DFT results

Within r²SCAN, orthorhombic Mg6Ni2Rh (Immm) is found to have a wavelength (dip in reflectance) of 460 nm and a reflectance (dip in reflectance) of 49 %.

orthorhombic Ca3InAl (Cmcm) was studied in r²SCAN, where its electrons per atom (filled shells, In 5s) equals 1.6, its band centre from the Fermi level (filled shells, In 5s) equals -5.37 eV, its electrons per atom (filled shells, In 5p) equals 3.0, its band centre from the Fermi level (filled shells, In 5p) equals -1.57 eV, its electrons per atom (filled shells, Al 3p) equals 2.8 and its band centre from the Fermi level (filled shells, Al 3p) equals -1.48 eV.

Ca6SnSiO2 (P4/mmm) (P4/mmm order with 67% unlike pairs) was studied in r²SCAN, where its volume equals 21.7 Å³/atom.

Within vdW-DF3-opt1, hexagonal SrLa2Ag3Au3 (P-62m) (using the SrLa2Cu3Ag3 cell parameters) is found to have a calculated band gap of 0.00 eV.

The (100) surface plane of usovite (Ba2CaMgAl2F14) (terminated by F over Ba) was studied in r²SCAN, where its outer atoms move out from slab middle (F) equals -0.02 Å.

TaW2N3 (Cm) was studied in PET-MAD-S 1.6 (machine-learned potential), where its shear modulus (Hill average) equals 141.0 GPa, its Young's modulus (Hill average) equals 366.5 GPa, its Poisson's ratio (Hill average) equals 0.300, its longitudinal speed of sound in a polycrystal equals 5.590 km/s, its transverse speed of sound in a polycrystal equals 2.988 km/s and its elastic Debye temperature equals 455.9 K.

rhombohedral Mg2YSbO6 (R3) (strained +2.4% in shear between [0001] and [1-100]) was studied in HSE06, where its mean electron effective mass equals 0.43 m_e.

Within r²SCAN+rVV10, rhombohedral LaYSbTe (R3m) is found to have a formation energy of -1.63 eV/atom.

Within r²SCAN+U+rVV10, tetragonal Cs2HgFeBr6 (I4/mmm) is found to have a site moments (Fe) of 3.60 μB.

Within r²SCAN+rVV10, orthorhombic ordered Mg0.5Hg0.5Se (Pmn21) is found to have an isochoric specific heat at 298 K of 0.246 J/(g K).

rhombohedral Li8CeS6 (R-3) was studied in HSE06, where its calculated least direct gap equals 2.69 eV and its calculated band gap with spin-orbit coupling equals 2.49 eV.

UO3 (P212121) was studied in r²SCAN, where its bulk modulus equals 88 GPa.

the tetragonal CaScPt2Al(100) surface (I-4m2) (12.5 Å thick) was studied in rev-vdW-DF2, where its density of states within about 0.2 eV of the Fermi level equals 0.558 states/eV per atom.

monoclinic Rb2CeUN4 (P2/m) was studied in r²SCAN, where its volume equals 18.5 Å³/atom.

N_O in monoclinic HfSnSi2O7 (C2) (2b site (0, 0.63, 0.5)) was studied in r²SCAN with HSE06 band edges (remark: further charges may be stable), where its zero phonon line (electron capture at charge 0) equals 2.78 eV, its relaxation energy (electron capture at charge 0) equals 1.24 eV, its mean phonon energy (electron capture at charge 0) equals 67 meV, its classical barrier to nonradiative capture (electron capture at charge 0) equals 0.48 eV, its emission peak if radiative (electron capture at charge 0) equals 1.54 eV and its emission width at 300 K (electron capture at charge 0) equals 0.73 eV.

orthorhombic In2Se3 (indium(III) selenide) (Imm2) was studied in r²SCAN+rVV10, where its elastic constant (C44) equals 20.5 GPa, its elastic constant (C55) equals 22.2 GPa and its elastic constant (C66) equals 6.1 GPa.

Positive charge carriers (holes) in monoclinic ordered Bi2Te0.5S2.5 (C2/m) was studied in r²SCAN + SOC (remark: The undoped crystal's own electrons and holes change the coefficient by 10 μV/K or more up to 10¹⁸ per cm³ at 300 K, up to 10²⁰ at 600 K and up to 10²⁰ at 900 K, and the second set's often at heavier doping and lower temperature too. Those values, of which some even have their sign reversed, hang on the gap, and on giving electrons and holes the same relaxation time. r2SCAN usually makes a gap too narrow. HSE06 gives these bands a gap of 0.33 eV), where its Seebeck coefficient at 900 K (doping 1e+18 per cm³) equals -121 μV/K, its Seebeck coefficient at 900 K (doping 1e+19 per cm³) equals -103 μV/K, its Seebeck coefficient at 900 K (doping 1e+20 per cm³) equals 107 μV/K and its Seebeck coefficient at 900 K (doping 1e+21 per cm³) equals 127 μV/K.

Within r²SCAN+SOC, orthorhombic BaIrIn4 (Pmma) is found to have a density of states within about 0.4 eV of the Fermi level of 0.331 states/eV per atom.

Al_Mg in orthorhombic Mg3WN4 (Pmn21) (4b site (0.25, 0.33, 0.5)) was studied in r²SCAN with HSE06 band edges (remark: further charges may be stable), where its zero phonon line (hole capture at charge 0) equals 3.74 eV, its relaxation energy (hole capture at charge 0) equals 0.80 eV, its mean phonon energy (hole capture at charge 0) equals 81 meV, its lower bound on the Huang Rhys factor (hole capture at charge 0) equals 9.9, its classical barrier to nonradiative capture (hole capture at charge 0) equals 2.70 eV and its emission peak if radiative (hole capture at charge 0) equals 2.94 eV.

Within r²SCAN, Gd2TiMoO8 (I-4) is found to have an electron density of states mass of 5.4 m_e, an effective density of conduction states at 300 K of 3.1e+20 per cm³, a distance to the next conduction band of its spin of 0.14 eV, a distance to the conduction bottom of the other spin of 0.02 eV, a hole mass of 4.9 m_e and a hole density of states mass of 10 m_e.

tetragonal TaNiIrZn (I-4m2) was studied in r²SCAN, where its formation energy equals -0.46 eV/atom.

Within r²SCAN, monoclinic Sc4GePSe2 (P2/m) (remark: metallic, and in good metals electrons carry most of the heat) is found to have a bulk over shear modulus of 1.46, a longitudinal sound speed of 6.08 km/s, a transverse sound speed of 3.63 km/s, a mean sound speed of 4.02 km/s, a Debye temperature of 439 K and a minimum lattice thermal conductivity of 1.0 W/(m K).

Within r²SCAN, Ti7Pd11In2 (I4/mmm) is found to have a density of 9.07 g/cm³, an energy above competing phases of 14 meV/atom, a cohesive energy of 4.73 eV/atom and a states at Fermi level of 0.76 per eV per atom.

Within r²SCAN, monoclinic Ca3Al2Si4 (C2/m) is found to have an absorption of a small sphere in water (400 to 700 nm) of 9.5 μm²/μm³ and an absorption of a small sphere in water (700 to 1350 nm) of 2.5 μm²/μm³.

tetragonal LiMgPdF6 (P42nm) was studied in r²SCAN, where its electron density of states mass equals 7.2 m_e, its effective density of conduction states at 300 K equals 4.8e+20 per cm³, its distance to the next conduction band of its spin equals 0.00 eV, its distance to the conduction bottom of the other spin equals 0.56 eV, its hole density of states mass equals 25 m_e and its effective density of valence states at 300 K equals 3.2e+21 per cm³.

trigonal CuNiAlF6 (P-31c) was studied in r²SCAN+U shifted to the HSE06 gap, where its onset of direct absorption at 1 per μm equals 3.05 eV, its calculated onset above band gap equals 0.01 eV, its onset of direct absorption at 10 per μm equals 3.06 eV, its direct absorption at 589 nm equals 0.00 per μm and its efficiency of an ideal solar cell 0.5 μm thick by direct absorption equals 3.3 %.

Pm-3m Ca3BiN(110) on P21/c lanthanum oxyorthosilicate (100) was studied in r²SCAN+rVV10, where its work of separation equals 0.96 J/m², its shortest distance across equals 2.27 Å and its interface dipole equals 0.32 eV.

Li2MgCdP2 (P-4m2) was studied in HSE06, where its net magnetic moment equals 0.00 μB/atom.

Within r²SCAN+U, trigonal Ba3NpTi2O9 (P-3m1) is found to have a sizes of spin moments (with spin-orbit coupling, Np) of 2.41 μB.

Within r²SCAN, monoclinic TiNiPt3 (C2/m) is found to have a plasma frequency of 3.37 eV, a rms Fermi velocity of 2.83 ×10⁵ m/s, a resistivity times mean free path of 14.7 ×10⁻¹⁶ Ω m², a lowest plasma frequency of 2.85 eV, a highest plasma frequency of 3.67 eV and a resistivity times mean free path along best axis of 12.4 ×10⁻¹⁶ Ω m².

Within r²SCAN+rVV10, monoclinic PdSnTe4 (P2/m) is found to have an elastic constant (C11) of 56.7 GPa, an elastic constant (C12) of 39.8 GPa, an elastic constant (C13) of 49.7 GPa, an elastic constant (C22) of 108 GPa, an elastic constant (C23) of 37.8 GPa and an elastic constant (C33) of 103 GPa.

The Va_Be–Va_O pair in α-beryllium oxide was studied in HSE06, where its net spin moment (charge +1) equals 1 μB, its net spin moment (charge 0) equals 0 μB, its net spin moment (charge -1) equals 1 μB and its net spin moment (charge -2) equals 0 μB.